[DFT-PBE] Ga3P2Sb (space group I-4m2): cell volume V = 289.1 Å³, number of formula units Z = 2
[PET-OMat-S (machine-learned potential)] CdCs2PH (space group P2_1/m): volume of the unit cell (Z = 2) = 343.7 Å³